Formula; Space group; System; Method; Result
Mg2S4SeZn3(1110) surface; I-4m2, #119; Mg2S4SeZn3-terminated, with Mg2S4SeZn3 beneath; r²SCAN; "outward displacement of the outermost S atoms relative to the slab centre 0.07 angstrom; outward displacement of the outermost Mg atoms relative to the slab centre -0.27 angstrom; outward displacement of the outermost Zn atoms relative to the slab centre -0.49 angstrom; outward displacement of the outermost Se atoms relative to the slab centre 0.30 angstrom"
CaPSn(001) surface; P4/nmm, #129; Ca-terminated, with P beneath; r2SCAN+rVV10; outward displacement of the outermost Ca atoms relative to the slab centre -0.17 angstrom
ScNi2In; Fm-3m; (110) surface, ending in ScNi2In over ScNi2In; r²SCAN; "outward displacement of the outermost Sc atoms relative to the slab centre 0.01 angstrom; outward displacement of the outermost Ni atoms relative to the slab centre -0.20 angstrom; outward displacement of the outermost In atoms relative to the slab centre 0.14 angstrom"
La2RhIn8; P4/mmm; (113) surface, ending in 2 In over LaIn; r²SCAN; outward displacement of the outermost In atoms relative to the slab centre -0.09 angstrom